Simulation summary

crystal	space group	case	method	remark	result	expt.
VAlB4	P6/mmm, hexagonal	-	r2SCAN	metallic, and in good metals electrons carry most of the heat	bulk/shear modulus ratio 1.21; speed of sound (longitudinal) 10.7 km s⁻¹; transverse speed of sound 6.68 km s⁻¹; mean sound velocity vm 7.35 km s⁻¹; Debye temperature θD 1087 K; minimal lattice thermal conductivity (k_min) 3.3 W/(m·K)	-
NaCuCdF6	P-31c, trigonal	-	r2SCAN shifted to the HSE06 gap	-	lowest photon energy with direct absorption coefficient α_dir ≥ 1 μm⁻¹ 4.09 eV; computed blueshift of the absorption onset from the bandgap 0.09 eV; lowest photon energy with direct absorption coefficient α_dir ≥ 10 μm⁻¹ 4.18 eV; linear absorption coefficient (direct transitions, 589 nm) 0.00 per μm; η_max of an ideal 0.5 μm thick solar cell (direct transitions only) 0.0 %	-
Sm3AuO6	P-1, triclinic	-	HSE06	-	formation energy from the elements -2.74 eV atom⁻¹	-
BaIn2As2	P2/m, monoclinic	temp. 600 K	r2SCAN+rVV10	-	median mean free path Λ of thermal energy carriers 18 nm; median velocity of the phonons responsible for heat conduction 1.8 km s⁻¹; τ_median of heat-conducting phonons 10 ps	-
rocksalt calcium sulfide	Fm-3m, cubic	-	G0W0 from r2SCAN, before the exciton	-	one-shot GW bandgap before subtracting the exciton binding energy 4.45 eV	-
glassy Ga23Ge8Te48Se21	-	-	r2SCAN+rVV10	a learned potential made the glass	mass density (ρ) 5.190 g/cm3; elastic modulus (E) 23.377 GPa; mean number of nearest neighbours 2.910; average bond distance 2.608 Å; energy of formation -0.233 eV atom⁻¹	-
pyrochlore dysprosium ruthenate	-	ion: Cu, by: interstitial, directions: 1	a search for hops corrected in HSE06 (with a learned potential, which alone relaxed some or all structures)	-	HSE06 migration barrier of interstitial Cu along the lowest-energy path 2.15 eV	-
Si3Ge2Sn	I-4m2	-	r2SCAN	-	cell volume per atom 23.1 A^3/atom	-
ordered Cd0.5Zn0.5Te	Pmc21, orthorhombic	-	GW (G0W0 from r2SCAN)	-	computed electronic band gap 2.01 eV	-
GaSe monolayer supported on Cd(0001)	-	-	r2SCAN+rVV10	-	unrelaxed work of adhesion 0.338 J m-2; monolayer–substrate separation 3.42 Å; contact work function 3.88 eV; vacuum level (VL) shift due to the added sheet -0.0441 eV	-
KO (potassium peroxide)	P63/mmc, hexagonal	-	SevenNet-l3i5 (machine-learned potential)	-	formation energy from the elements -0.99 eV atom⁻¹	K2O2 (Cmce): formation enthalpy = -496 kJ/mol (298 K)
ordered CrSI0.5Br0.5	Pmm2, orthorhombic	-	r2SCAN+rVV10	-	computed electronic band gap 0.79 eV	-
BaPu2F8	P-1, triclinic	-	r2SCAN+U	-	maximum local spin magnetic moment μ_spin within a sphere 4.42 μB	-
TbNiNpO6	P-31c, trigonal	-	r2SCAN+U	4f levels left out	formation energy relative to the convex hull 33 meV atom⁻¹; calculated density 7.69 g/cm3; non-4f contribution to the total magnetic moment 0.00 μB per formula unit	-
VWO4	Pbcn, orthorhombic	-	r2SCAN+U	-	mean Bader effective charge QB of V 1.95 e; mean Bader effective charge QB of W 2.91 e; mean Bader effective charge QB of O -1.21 e	-
CeAmPo6	Amm2, orthorhombic	-	r2SCAN+rVV10	-	N(EF) including spin-orbit coupling 0.88 per eV per atom	-
NaSm3SiS7	P63, hexagonal	-	r2SCAN	-	nearest-neighbour Si–S distance 2.10 Å; nearest-neighbour Na–S distance 2.71 Å; nearest-neighbour Sm–S distance 2.84 Å	-
SrLaPd	Cmcm, orthorhombic	-	r2SCAN+rVV10	-	reflection dip wavelength λ_dip 400 nm; reflectivity at the dip wavelength 34 %	-
Ca5LaAg6	Cmmm	-	r2SCAN	-	imaginary dielectric function ε2 (interband only) at 0.5 eV 81; imaginary dielectric function ε2 (interband only) at 0.75 eV 25; imaginary dielectric function ε2 (interband only) at 1 eV 11; imaginary dielectric function ε2 (interband only) at 1.25 eV 6.0; imaginary dielectric function ε2 (interband only) at 1.5 eV 4.8; imaginary dielectric function ε2 (interband only) at 2 eV 11	-
YScAlN3	P3m1	+1.6% uniaxial strain along [1-100]	HSE06	-	computed direct band gap 2.635 eV	-
GeO (germanium monoxide)	Pca21, orthorhombic	electron carriers	r2SCAN+SOC	-	(S²σ/τ)_max at room temperature subject to abs(S) ≥ 100 μV/K 24 ×10¹⁰ W/(m K² s)	-
AgSbTe	P-3m1, trigonal	-	r2SCAN+rVV10	-	B0 44 GPa	-
Y6Cu6InGe2	C2/m, monoclinic	at 15 GPa	r2SCAN	-	computed electronic band gap 0.00 eV	-
GaAlCrF6	C2	-	r2SCAN+U	-	B0 32 GPa	-